Computed values

[rVV10] B2 iron monoaluminide: unit cell volume = 23.92 Å³, number of formula units Z = 1
[r²SCAN] Ta12Sn3Sb [Pmmm]: cell volume V (Z = 1) = 295.7 Å³
[RPBE] cobalt (Co) [No. 225]: unit cell volume (4 atoms) = 44.91 Å³
[MACE-MPA-0 (machine-learned potential)] HfNb4C5 [No. 166]: unit cell volume (hexagonal axes) = 348.2 Å³, number of formula units Z = 3
[GGA-PBEsol] W2IrCo [No. 123]: volume of the unit cell (4 atoms) = 55.26 Å³
[r²SCAN] plutonium monosulfide (PuS) [No. 166]: unit-cell volume (hexagonal axes, 6 atoms) = 133.1 Å³, volume per atom = 22.18 Å³
[GGA-PBEsol] MnPd3PtZn3 [No. 47]: cell volume V = 111.2 Å³, number of atoms in the cell = 8
[GGA-PBEsol] V4Co4Ni [No. 139]: unit cell volume (18 atoms) = 200.8 Å³
[r²SCAN+D4] Sb2O2(SO4) [No. 18]: unit cell volume = 272.2 Å³, number of atoms in the cell = 18
[GGA-PBEsol] CuCd2GaSe4 [No. 31]: cell volume = 395.4 Å³, number of formula units Z = 2
[MACE-MPA-0 (machine-learned potential)] Ba2RuSnO6 [P4/mmm]: cell volume (10 atoms) = 141.1 Å³
[AM05] PZT 50/50 (Pb2ZrTiO6) [No. 160]: unit cell volume (hexagonal axes, 30 atoms) = 402.1 Å³
[r²SCAN] Nb2Te2S [No. 11]: conventional cell volume (Z = 2) = 231.0 Å³
[r²SCAN] BaPdZn [No. 198]: volume of the unit cell (12 atoms) = 325.7 Å³
[r²SCAN] Ce3Au6Sn5 [No. 59]: conventional cell volume = 653.0 Å³, number of formula units Z = 2
[GGA-PBE] cesium monoxide (Cs2O) [No. 166]: cell volume (hexagonal axes) = 353.1 Å³, number of atoms in the cell = 9
[HSE] KSiH3S [C2/m]: unit cell volume (Z = 4) = 512.2 Å³
[rev-vdW-DF2] HS [P41212]: unit-cell volume = 249.7 Å³, number of formula units Z = 8
[GGA-PBEsol] Ca2AuN [Cmcm]: unit-cell volume (16 atoms) = 308.0 Å³, volume per atom = 19.25 Å³
[GGA-PBEsol] V2Fe5 [No. 139]: unit cell volume = 158.7 Å³, number of atoms in the cell = 14
[r²SCAN+U] CsPu2Cl6 [C2/m]: unit-cell volume = 704.0 Å³, number of formula units Z = 2
[r²SCAN] LaNiAs [No. 109]: conventional cell volume (12 atoms) = 246.5 Å³, volume per atom = 20.54 Å³
[MACE-MPA-0 (machine-learned potential)] YNi3ZnAl [P2/m]: unit cell volume (6 atoms) = 89.28 Å³
[r²SCAN] La4PtSeS2 [No. 65]: conventional cell volume = 435.9 Å³, number of atoms in the cell = 16
[r²SCAN] BaCuAl2 [No. 166]: cell volume V (hexagonal axes, 12 atoms) = 297.5 Å³
[GGA-PBE] InCl3 [C2/m]: unit cell volume (16 atoms) = 514.4 Å³
[r²SCAN] cadmium telluride (CdTe): cell volume (8 atoms) = 279.6 Å³
[r²SCAN] Cd3HgTe4 [No. 215]: cell volume V = 282.5 Å³, number of formula units Z = 1
[GGA-PBEsol] Mg5Zn7Ge6O24 [No. 1]: unit-cell volume (42 atoms) = 560.7 Å³, volume per atom = 13.35 Å³
[LDA] HgZnSSe [Pmm2]: volume of the conventional unit cell = 92.42 Å³, number of formula units Z = 1
[MACE-MPA-0 (machine-learned potential)] trirutile nickel tantalate: unit cell volume (18 atoms) = 210.5 Å³, volume per atom = 11.70 Å³
[revPBE] Mg4Nb2O9 [No. 165]: unit-cell volume = 339.6 Å³, number of formula units Z = 2